Q: What does GGA-PBEsol give for Mn5Si (space group Cmmm) (at 6 GPa)?
A: The lowest optical phonon frequency at Γ (imaginary shown as negative) is 144.2 cm^-1.

Task: estimate the vdW-DF-cx result for Al1 Ca1 F6 (space group Fm-3m).
Answer: lowest optical phonon frequency at Γ (imaginary shown as negative) -38.36 cm^-1

Q: What does GGA-PBEsol give for TaB (space group Cmcm)?
A: The lowest optical phonon frequency at Γ (imaginary shown as negative) is 171.3 cm^-1.

Q: What does r²SCAN give for As3 In5 P2 (space group Imm2)?
A: The lowest optical phonon frequency at Γ (imaginary shown as negative) is 47.91 cm^-1, the average lattice thermal conductivity at 300 K is 35.15 W/mK and the average lattice thermal conductivity of the isotopically pure crystal at 300 K is 35.23 W/mK.

Q: What does r²SCAN give for RbYIn2F6 (space group R3) (at 6 GPa)?
A: The lowest optical phonon frequency at Γ (imaginary shown as negative) is 66.46 cm^-1.

Q: What does GGA-PBEsol give for Cd1 Mg2 O4 Zn1 (space group Cm) (+1% equibiaxial strain in (001))?
A: The lowest optical phonon frequency at Γ (imaginary shown as negative) is 75.05 cm^-1, the one-third of the trace of the high-frequency dielectric tensor is 4.169 and the mean long-wavelength refractive index is 2.042.

Task: estimate the GGA-PBEsol result for Ta3WCo2 (space group Fmm2) (+0.75% biaxial strain in the (001) plane).
Answer: lowest optical phonon frequency at Γ (imaginary shown as negative) 88.39 cm^-1

Q: What does r²SCAN give for Cr1 Ir3 Mn3 V1 (space group P-6m2) (-2% axial strain in the [11-20] direction)?
A: The lowest optical phonon frequency at Γ (imaginary shown as negative) is -71.94 cm^-1.

Q: What does PET-OMat-S (machine-learned potential) give for Mg3 Sc4 Ti1 (space group P4/mmm)?
A: The lowest optical phonon frequency at Γ (imaginary shown as negative) is 70.54 cm^-1.

Task: estimate the MACE-MPA-0 (machine-learned potential) result for Na1 Rb1 Te1 (space group P-62m).
Answer: lowest optical phonon frequency at Γ (imaginary shown as negative) -82.09 cm^-1

Task: estimate the rVV10 result for Ga2 Se3 Te1 Tl2 (space group R3m) (+2.4% biaxial strain in (0001), no Poisson relaxation).
Answer: lowest optical phonon frequency at Γ (imaginary shown as negative) 15.02 cm^-1

Q: What does MACE-MPA-0+D3(BJ) (machine-learned potential) give for In2Br4ICl (space group Cm)?
A: The lowest optical phonon frequency at Γ (imaginary shown as negative) is 45.78 cm^-1.

Task: estimate the r²SCAN result for Ca2 Cd1 O6 W1 (space group I4/m) (under 6 GPa).
Answer: lowest optical phonon frequency at Γ (imaginary shown as negative) -179.6 cm^-1, one-third of the trace of the high-frequency dielectric tensor 4.452, mean long-wavelength refractive index 2.110 and Δn (n_e − n_o) 0.007

Task: estimate the GGA-PBEsol result for Al4 Cu1 Rh3 (space group P4/mmm).
Answer: lowest optical phonon frequency at Γ (imaginary shown as negative) 94.01 cm^-1

Q: What does GGA-PBEsol give for Li1 Pd1 Ti1 Tl1 (space group F-43m)?
A: The lowest optical phonon frequency at Γ (imaginary shown as negative) is 152.0 cm^-1 and the Δn (n_e − n_o) is 0.000.

Task: estimate the SevenNet-l3i5 (machine-learned potential) result for Cs1 Mg2 Na1 Sb2 (space group P-3m1).
Answer: lowest optical phonon frequency at Γ (imaginary shown as negative) 41.59 cm^-1

Q: What does r²SCAN give for As1 In2 P1 (space group P3m1)?
A: The lowest optical phonon frequency at Γ (imaginary shown as negative) is 30.44 cm^-1.

Task: estimate the r²SCAN result for Ge4 Hf1 Mo1 (space group C2/m).
Answer: lowest optical phonon frequency at Γ (imaginary shown as negative) 126.8 cm^-1

Task: estimate the PET-OMat-S (machine-learned potential) result for Ag8 In1 (space group I4/mmm).
Answer: lowest optical phonon frequency at Γ (imaginary shown as negative) 76.12 cm^-1

Q: What does r²SCAN give for Zn6MgS6Se (space group R3m)?
A: The lowest optical phonon frequency at Γ (imaginary shown as negative) is 31.33 cm^-1.

Q: What does r²SCAN give for Al2 Ba1 Se2 Te2 (space group Cccm) (+1% axial strain in the [100] direction)?
A: The lowest optical phonon frequency at Γ (imaginary shown as negative) is 29.26 cm^-1, the one-third of the trace of the high-frequency dielectric tensor is 5.292 and the mean long-wavelength refractive index is 2.300.

Q: What does GGA-PBEsol give for Ag2 In1 O4 Sc1 (space group P-3m1)?
A: The lowest optical phonon frequency at Γ (imaginary shown as negative) is 31.99 cm^-1, the one-third of the trace of the high-frequency dielectric tensor is 5.879 and the mean long-wavelength refractive index is 2.425.

Task: estimate the GGA-PBEsol result for C1 Ge1 Si2 (space group P-4m2).
Answer: lowest optical phonon frequency at Γ (imaginary shown as negative) 75.57 cm^-1

Q: What does r²SCAN give for Cu1 Ta2 W2 (space group C2/m) (fixed Ta2W2Mo cell)?
A: The lowest optical phonon frequency at Γ (imaginary shown as negative) is 68.17 cm^-1.

Task: estimate the SevenNet-l3i5 (machine-learned potential) result for Mn5 S6 (space group P-31c) (remark: not the ground state).
Answer: lowest optical phonon frequency at Γ (imaginary shown as negative) 69.06 cm^-1

Q: What does GGA-PBEsol give for tetragonal BaPbO3 (space group I4/mcm)?
A: The lowest optical phonon frequency at Γ (imaginary shown as negative) is -59.48 cm^-1.

Q: What does GGA-PBEsol give for As1 In4 P1 Sb2 (space group I-4)?
A: The lowest optical phonon frequency at Γ (imaginary shown as negative) is 43.33 cm^-1, the average lattice thermal conductivity at 300 K is 10.71 W/mK, the phonon thermal conductivity perpendicular to the c-axis at 300 K is 10.80 W/mK, the c-axis lattice thermal conductivity at 300 K is 10.51 W/mK and the average lattice thermal conductivity of the isotopically pure crystal at 300 K is 10.73 W/mK.

Q: What does GGA-PBEsol give for Be1 Cd1 S4 Zn2 (space group R3m)?
A: The lowest optical phonon frequency at Γ (imaginary shown as negative) is 42.04 cm^-1, the one-third of the trace of the high-frequency dielectric tensor is 6.019, the mean long-wavelength refractive index is 2.453 and the Δn (n_e − n_o) is 0.054.

Q: What does PET-OMAD-S (machine-learned potential) give for orthorhombic NiGe (space group Pnma) (+1% axial strain in the [001] direction)?
A: The lowest optical phonon frequency at Γ (imaginary shown as negative) is 101.4 cm^-1.

Task: estimate the MACE-MPA-0 (machine-learned potential) result for O5 Si1 V2 (space group I41/amd) (-4.5% strain along [001], no Poisson relaxation).
Answer: lowest optical phonon frequency at Γ (imaginary shown as negative) 75.32 cm^-1

Q: What does CHGNet 0.3.0 (machine-learned potential) give for LiGaSeS (space group I212121) (+1.5% biaxial strain in the (001) plane, other dimensions held)?
A: The lowest optical phonon frequency at Γ (imaginary shown as negative) is 50.70 cm^-1.

Task: estimate the PET-MAD-S 1.6 (machine-learned potential) result for beta-Sn (space group I41/amd) (+0.5% axial strain in the [001] direction).
Answer: lowest optical phonon frequency at Γ (imaginary shown as negative) 40.52 cm^-1